First-principles data

Ti6Ge5(0 1 1) surface (Ibam), terminated by Ge over Ti by r²SCAN -> work function 4.27 eV
SnCo2Zr2(1 0 0) surface (Cmmm), 5.8-Å-thick slab by HSE06 -> work function 3.88 eV
monoclinic NiP2(1 0 0) surface, terminated by P over Ni by r²SCAN -> work function 5.03 eV
NiRh3Ga2 (P-3m1), (0001) surface, ending in half a plane of Rh over Ga by r²SCAN -> work function 4.62 eV
NiLa4Si3(0 1 1) surface (Pmm2), terminated by 2 La over NiSi by r²SCAN -> work function 2.39 eV
Y5Ge4(1 0 0) surface (Cmce), terminated by Ge over 2 Y by r²SCAN -> work function 4.58 eV
CoAs2 (Pnnm), (001) surface, ending in CoAs2 over CoAs2 by r²SCAN -> work function 4.79 eV
Fe4CaB4(1 0 0) surface (P4_2/n) by r²SCAN -> work function 2.89 eV
AlFe3Zr2(10-10) surface (P6_3/mmc) by r²SCAN -> work function 3.78 eV
Cr8Mn3AgS16(10-11) surface (R3m), terminated by a half layer of S over S by r²SCAN -> work function 5.21 eV
CuLi2As(0001) surface (P6_3/mmc), terminated by Li over CuAs by r²SCAN -> work function 1.78 eV
ordered CoGa0.25Al0.75(0 1 0) surface (Pmmm), terminated by Co2Al2 over Co2GaAl by r²SCAN -> work function 4.97 eV
PtB(01-11) surface (P-3m1), terminated by B over Pt by r²SCAN -> work function 5.05 eV
ZnTi8Sb2(1 0 0) surface (C2/m), 13.5-Å-thick slab by HSE06 -> work function 4.14 eV
Sn2Ca, (10-10)-oriented film, thickness ≈ 12 Å, Pb substituted for the outermost Sn by LDA (remark: doubtful) -> work function 4.33 eV
AlPtCoIr(1 1 0) surface (P4mm), 5.9-Å-thick slab by HISS -> work function 4.82 eV
Ag3Ti4(1 1 0) surface (I4/mmm), 6.1-Å-thick slab by r²SCAN -> work function 3.94 eV
ZnNi2P(0 1 1) surface (Pnma), non-spin-polarized by r²SCAN -> work function 4.24 eV
alpha-Al2BaGe2(0 0 1) surface, terminated by Ba over Ge by r²SCAN -> work function 2.91 eV
Fe4PrSb12(1 1 1) surface (Im-3), terminated by PrSb3 (out of PrSb6) over 3 Sb by r²SCAN -> work function 4.28 eV
CuNi2Co2, (10-10)-oriented film, thickness t ≈ 8 Å (ordered-cell indices), Pt substitution at the outermost Ni sites by HSE06 (remark: doubtful) -> work function 4.29 eV
La3ZrSb5 (P63/mcm), (0001) surface, ending in half a plane of ZrSb2 over La3Sb3 by r2SCAN+rVV10 -> work function 3.68 eV
Ti3P(1 2 0) surface (P4_2/n) by r²SCAN -> work function 3.31 eV
GaAu2MgBa(1 0 0) surface (I-4m2), 8.9-Å-thick slab by PBEsol -> work function 3.26 eV
Nb3TiN4(2 2 1) surface (Pm-3m), terminated by Nb2N2 over TiNbN2 by r²SCAN -> work function 4.43 eV
La2Pd4InGa (P-3m1), (0001) surface, ending in half a plane of Pd over La, Pd and Ga by r²SCAN -> work function 3.43 eV
Zr3P(1 0 1) surface (P4_2/n) by r²SCAN -> work function 3.46 eV
antiperovskite SnSc3C(1 0 0) surface, terminated by ScSn over Sc2C by r²SCAN -> work function 3.49 eV
TiNiSb (F-43m), (110) surface, 6.2 Å film by HSE06 -> work function 4.28 eV
Al8Cr4La(1 1 0) surface (I4/mmm), terminated by 2 Cr over 2 Al by r²SCAN -> work function 4.04 eV
KCd4As3 (R-3m), (0001) surface, ending in half a plane of K over As by r2SCAN+rVV10 -> work function 1.56 eV
CoZr2Ge(0 0 1) surface (P2_1/m), 20.6-Å-thick slab by SOGGA -> work function 2.91 eV